DFT results

r²SCAN gives the La-Ag-In compound La4AgIn3 (#123) a field gradient Vzz (Ag) of 2.55 ×10²¹ V/m² and a field gradient's asymmetry (Ag) of 0.00.
r²SCAN gives KLiSe (potassium lithium selenide) (#129) (temperature: 300 K) a cubic forces at classical thermal displacements percent of harmonic of 22, a four phonon percent of heat carrying phonons scattering of 24 and a tunnelling percent of conductivity of 4.
r2SCAN with HSE06 band edges gives C on N's site in InGa7N8 (Cm) (site 2a at 0.69 0 0.0, in equilibrium with the phases into which the crystal would decompose) (remark: further charges may be stable) a formation energy with Fermi level at valence band top (charge 0) of 3.56 eV and a formation energy with Fermi level at valence band top (charge -1) of 4.31 eV.
r2SCAN+rVV10 predicts that trigonal Ti3O (0001) grown on rhombohedral GeSb2Te4 (0001) (remark: this method failed a lab check: work of separation) has a work of separation of 1.79 J/m².
r2SCAN+rVV10 predicts that Ba3InSe4Cl (I4/mcm) has a formation energy of -2.06 eV/atom.
r²SCAN predicts that the (10-2) surface of HfZr3O8 (P-1) (ending in 4 O over 2 O) has a surface energy of 1.52 J/m2.
r²SCAN predicts that HfCo4In (F-43m) has a states at the Fermi level of 1.40 per eV per atom.
MACE-MPA-0 (machine-learned potential) predicts that a (100) slab of BaCoSi (barium cobalt silicide) (#129) (film thickness 9.7 Å) has a surface energy of 0.74 J/m2.
HSE gives CuNiF8 (P2/c) a theoretical least direct gap of 1.57 eV.
r²SCAN gives the Ca-In compound Ca2In (#62) a plasma energy of 1.9 eV, a root mean square Fermi speed of 0.27 ×10⁶ m/s, a coupling weighted logarithmic mean phonon energy of 8.7 meV, a coupling weighted root mean square phonon energy of 12 meV, a lambda times mean square phonon energy of 49 meV² and a phonon energy below which half of lambda lies of 8.2 meV.
r2SCAN with HSE06 band edges gives Mg on Ga's site in Cu2Ga2TeS3 (C2) (in the growth that favours it most) a formation energy with Fermi level in mid gap of 0.30 eV.
r²SCAN gives NiCN2 (#194) (temperature: 600 K) a lattice thermal conductivity within one 100 nm grain (a) of 6.0 W/(m K), a lattice thermal conductivity within one 100 nm grain (b) of 6.0 W/(m K) and a lattice thermal conductivity within one 100 nm grain (c) of 6.7 W/(m K).
r2SCAN+rVV10 gives AlAgTeS (#9) a theoretical band gap of 1.94 eV.
r2SCAN+rVV10 gives C14H13AgF6N5P (#2) a field gradient Vzz (Ag) of -22.0 ×10²¹ V/m², a field gradient's asymmetry (Ag) of 0.18, a field gradient Vzz (P) of -0.178 ×10²¹ V/m² and a field gradient's asymmetry (P) of 0.43.
r2SCAN with HSE06 band edges predicts that v_Sc in 2H-ScCuO2 (remark: further charges may be stable) has a zero phonon line (electron capture at charge -2) of 2.63 eV, a relaxation energy (electron capture at charge -2) of 0.54 eV, a mean phonon energy (electron capture at charge -2) of 64 meV, a lower bound on the Huang Rhys factor (electron capture at charge -2) of 8.4, a classical barrier to nonradiative capture (electron capture at charge -2) of 2.01 eV and an emission peak if radiative (electron capture at charge -2) of 2.09 eV.
PET-OMat-S (machine-learned potential) predicts that Al5N2P2Sb (R3m) has a lowest optical phonon at the zone centre (negative if imaginary) of 53.80 cm⁻¹.